Simulation summary

Cl4CsHgLi in I-4 / a learned potential, harmonic, on a structure that the potential relaxed and DFT didn't / edge ratio ν_high/ν_low of the lowest-lying vibrational band gap predicted by an ML potential (1 for a gapless spectrum): 1.15 / vibrational zero-point energy calculated with a machine learning force field: 26.7 meV atom⁻¹ / vibrational contribution to the entropy at T = 298 K (ML potential): 299.6 J/(mol K)